Calculations on ZrTiTe$_4$ (C2/m) (P = 1 GPa) with HSE06+D3(BJ) yield a density of states within about 0.2 eV of the Fermi level of 0.227 states/eV per atom.
With DFT (PBEsol), we obtain for a (100)-oriented surface of uranium nitride chloride (UNCl) (P4/nmm) (film thickness 11.4 Å) (remark: doubtful) a density of states within about 0.2 eV of the Fermi level of 1.828 states/eV per atom and a spin polarisation near the Fermi level of 99.73 %.